CrRb₃Cl₆ [R3̄c] by r²SCAN+U+rVV10 (remark: without LO-TO splitting) → top zone-centre optical mode 313 cm^-1
amorphous HfSiO₄ with a crystalline Zr₃NbN₄ overlayer, interfacial oxygen 7 nm⁻² by r²SCAN with HSE06 band edges (remark: a learned potential made the glass; doubtful) → Schottky barrier height for holes 3.797 eV
C17H15ClO5 [P-1] by r²SCAN+rVV10 shifted to the HSE06 gap → n(0) 1.79, ion-clamped dielectric constant 3.19, index of refraction at 589 nm 1.84, static electronic birefringence 0.377, birefringence (λ = 589 nm) 0.449, Abbe number V_d 17
Ba6Te3SeS2 [C2/m], N on Te's site, site 4g at 0 0.34 0, in the growth that favours it most by r²SCAN+rVV10 with HSE06 band edges → formation energy E_f of the defect with charge +1 for a Fermi level at the top of the valence band 1.70 eV, formation energy E_f of the defect with charge 0 for a Fermi level at the top of the valence band 2.24 eV, formation energy E_f of the defect with charge -1 for a Fermi level at the top of the valence band 3.57 eV
Cs2HgB9Se9 [P-1] by DFT-HSE06 → computed band gap E_g 2.9 eV
Ni₃NbSe₄ [P4̄3m], point defect Cu_Ni, 1 of 12 replaced by DFT-PBEsol → substitution energy 0.0 eV
Ta₆C₅ [C2/m] by BEEF-vdW → density of states N(E) averaged over approximately E_F ± 0.4 eV 0.327 states/eV per atom
HfGeS(101) [P4/nmm], top layer S, then Ge by DFT-r2SCAN → electron work function 4.8 eV
SnHg₃O₂F₆ [P3̄m1] by r²SCAN+rVV10 → effective mass of conduction electrons within the a–b plane 0.51 m0, conduction-band effective mass along c 0.97 m0
In₆Ni₃Ce [Pmmn] by DFT-r2SCAN → incompressibility K 84.1 GPa
CaInF6 [Fm-3m], +1.5% biaxial strain in the (001) plane by DFT-r2SCAN → ⟨σ_∥⟩ (tension positive) 1.923 GPa
BiInAu [C2/m] by r²SCAN+rVV10 → resistivity–mean free path product along the worst axis 22.6 ×10⁻¹⁶ Ω m²
Al₂Pd [Fm3̄m], (001)-plane biaxial strain: +1.2% by DFT-HSE06 → computed band gap E_g 0.0 eV
Cd2Hg3ZnS6 [Cm] by DFT-r2SCAN (remark: doubtful) → enthalpy of formation -0.5 eV per atom
Ti6FeCo5 [Cmmm] by DFT-r2SCAN → distance between the nearest titanium and iron atoms 2.57 Å, distance between the nearest titanium and cobalt atoms 2.58 Å
SrSi7N10 [Pc], interstitial Si, in the growth that favours it most by r²SCAN with HSE06 band edges → defect formation enthalpy with the Fermi energy at midgap 3.46 eV
NiFeTeO6 [P42nm] by r²SCAN + spin-orbit coupling → orbital magnetic moment of nickel with spins along c 0.062 μ_B, orbital magnetic moment of iron with spins along c 0.011 μ_B, orbital contribution to the Ni magnetic moment with spins oriented along the a axis 0.049 μ_B, orbital contribution to the Fe magnetic moment with spins oriented along the a axis 0.012 μ_B
AgPd₂CoSc₄ [R3̄m] by DFT-r2SCAN → mean Sc Bader volume 11.2 Å³, mean Co Bader volume 21.5 Å³, mean Pd Bader volume 26.2 Å³, mean Ag Bader volume 24.3 Å³
Si₈CGe₇ [Pmm2], point defect Bi_Si (site 4 of 6), 1 of 16 replaced by r²SCAN+rVV10 → substitution energy 1.7 eV
InCu [C2/m], point defect Ge_In (next to 6 Cu and 6 In), 1 of 15 replaced by PET-OMAD-S (machine-learned potential) → substitution energy 0.2 eV
CuScSr₂O₆ [Fm3̄m] by DFT-r2SCAN → enthalpy of formation -2.3 eV per atom
BaVO₆As [P2₁/c] by r²SCAN shifted to the HSE06 gap → n(0) 1.93, ion-clamped dielectric constant 3.72, index of refraction at 589 nm 1.98, static electronic birefringence 0.118, birefringence (λ = 589 nm) 0.135, Abbe number V_d 25
AlV₈Hf₃ [R3m] by DFT-r2SCAN → net spin moment μ_S from a spin-orbit calculation 0.89 μB per formula unit
TiAl3-type Pd₃Ta by DFT-r2SCAN → bulk modulus K 231 GPa
amorphous HfO₂ with a crystalline Hf₃TiN₄ overlayer by r²SCAN with HSE06 band edges (remark: a learned potential made the glass; doubtful) → Schottky barrier height for holes 3.30 eV
HoCuSi [P63/mmc] by DFT-r2SCAN → mean Bader charge on holmium atoms 1.64 e, mean Bader charge on copper atoms -0.61 e, mean Bader charge on silicon atoms -1.03 e
HfAsO₄F [C2/m] by DFT-HSE06 → a-axis length 8.796 Å, unit-cell edge length b 6.647 Å, lattice parameter c 6.419 Å, calculated density 6.251 g/cm³, mean nearest-neighbour (NN) spacing 1.781 Å, lattice angle β of the conventional cell 107.7 °
SrCaPd2 [P4/mmm] by DFT-r2SCAN → EFG tensor eigenvalue V_zz for Sr -1.46 ×10²¹ V/m², EFG asymmetry (Sr) 0.00, absolute value of eQV_zz/h at the strontium nucleus 10.8 MHz, highest nuclear quadrupole resonance frequency of strontium 1.79 MHz, EFG tensor eigenvalue V_zz for Ca 1.12 ×10²¹ V/m², EFG asymmetry (Ca) 0.00
Pt₃ZnY₂ [R3̄m], lattice fixed to that of Y₂ZnNi₃ by DFT-PBEsol (remark: without LO-TO splitting) → top zone-centre optical mode 340 cm^-1
BiEu₂Ba₂SbO [I4mm] by DFT-HSE06 → computed E_g^dir 0.30 eV
SnIn₂ZnP₄ [I4̄2m] by DFT-r2SCAN → G 38 GPa, Young's modulus E 97 GPa
SnLa₃Na₃S₈ [R3̄m] by r²SCAN+rVV10 → electron DOS mass m_de 0.42 m0, effective density of states at the conduction band edge at 300 K 6.9e+18 cm^-3, energy difference between the first and second conduction bands 1.82 eV, m_h* 2.3 m0, valence-band density-of-states effective mass 7.3 m0, effective DOS N_v (T = 300 K) 5e+20 cm^-3